At the r2SCAN+rVV10 level, RbTl2IF2 (space group P21/m) shows an out-of-plane hole effective mass (⊥ ab) of 0.54 m0, a m*h,a of 1.1 m0 and a b-axis hole effective mass of 2.9 m0. According to r2SCAN+rVV10, RbLi2YBr6 (space group R3) has an effective hole mass parallel to the ab plane of 2.3 m0 and a c-axis hole effective mass of 17 m0.